Simulation summary

triclinic C16H28N2O5 (P1) was studied in r2SCAN+rVV10, where its shear modulus equals 6.8 GPa, its Young's modulus equals 17.3 GPa, its Poisson ratio equals 0.28, its density equals 1.30 g/cm³, its hydrostatic bulk modulus equals 12.2 GPa and its universal anisotropy index equals 2.9. W8Mn (I4/mmm) was studied in r²SCAN, where its shear modulus equals 132 GPa, its Young's modulus equals 342 GPa, its Poisson ratio equals 0.30, its density equals 18 g/cm³, its hydrostatic bulk modulus equals 282 GPa and its universal anisotropy index equals 0.00. tetragonal BiCu2O4 (bismuth copper oxide) (I41/a) was studied in r2SCAN+U, where its shear modulus equals 49 GPa and its Young's modulus equals 133 GPa. Within r²SCAN, triclinic PbPd(IO3)4 (P1) is found to have a shear modulus of 17.7 GPa, a Young's modulus of 43.3 GPa, a Poisson ratio of 0.23, a density of 5.76 g/cm³, a hydrostatic bulk modulus of 24.5 GPa and a universal anisotropy index of 1.1. tetragonal Nb4MnSi (niobium manganese silicide) (P4/mcc) was studied in r²SCAN, where its shear modulus equals 89.8 GPa, its Young's modulus equals 231 GPa, its Poisson ratio equals 0.28, its density equals 7.65 g/cm³, its hydrostatic bulk modulus equals 179 GPa and its universal anisotropy index equals 0.19. Within r²SCAN, cubic Y2Rh6P (yttrium rhodium phosphide) (Fm-3m) is found to have a shear modulus of 57.9 GPa, a Young's modulus of 157 GPa, a Poisson ratio of 0.36, a density of 9.41 g/cm³, a hydrostatic bulk modulus of 183 GPa and a universal anisotropy index of 0.07. Within r2SCAN+rVV10, trigonal Cr2UO6 (chromium uranium oxide) (P-31m) is found to have a shear modulus of 87 GPa and a Young's modulus of 231 GPa. hexagonal Hf2Fe3Sn intermetallic (P63/mmc) was studied in r²SCAN, where its shear modulus equals 73.4 GPa, its Young's modulus equals 186 GPa, its Poisson ratio equals 0.27, its density equals 11.1 g/cm³, its hydrostatic bulk modulus equals 132 GPa and its universal anisotropy index equals 0.47. Ta2NiPt9 (P4/mmm) was studied in r²SCAN, where its shear modulus equals 103 GPa, its Young's modulus equals 274 GPa, its Poisson ratio equals 0.32, its density equals 19.7 g/cm³, its hydrostatic bulk modulus equals 258 GPa and its universal anisotropy index equals 0.47. C14 Laves phase Mo2Ni3Si was studied in r²SCAN, where its shear modulus equals 141 GPa, its Young's modulus equals 359 GPa, its Poisson ratio equals 0.27, its density equals 9.11 g/cm³, its hydrostatic bulk modulus equals 260 GPa and its universal anisotropy index equals 0.02. Within r²SCAN, monoclinic Y4AuSeS2 (P2/m) is found to have a shear modulus of 39.9 GPa, a Young's modulus of 103 GPa, a Poisson ratio of 0.29, a density of 6.26 g/cm³, a hydrostatic bulk modulus of 81.7 GPa and a universal anisotropy index of 1.4. tetragonal Zr4TaC4 (zirconium tantalum carbide) (I4/m) was studied in r²SCAN, where its shear modulus equals 128 GPa, its Young's modulus equals 318 GPa, its Poisson ratio equals 0.24, its density equals 7.81 g/cm³, its hydrostatic bulk modulus equals 203 GPa and its universal anisotropy index equals 0.14. Within r2SCAN+rVV10, tetragonal Ba3ZnON2 (P4/mmm) is found to have a shear modulus of 31 GPa and a Young's modulus of 80 GPa. pyrite IrO2 was studied in r²SCAN, where its shear modulus equals 159 GPa and its Young's modulus equals 410 GPa. Within r²SCAN, orthorhombic BaSrZn2 intermetallic (Pmc21) is found to have a shear modulus of 8.0 GPa, a Young's modulus of 21.6 GPa, a Poisson ratio of 0.34, a density of 4.42 g/cm³, a hydrostatic bulk modulus of 22.9 GPa and a universal anisotropy index of 0.62. Within r2SCAN+U, tetragonal Mg30ZnCrO32 (magnesium zinc chromium oxide) (P4/mmm) is found to have a shear modulus of 122 GPa, a Young's modulus of 295 GPa, a Poisson ratio of 0.21, a density of 3.77 g/cm³, a hydrostatic bulk modulus of 167 GPa and a universal anisotropy index of 0.33.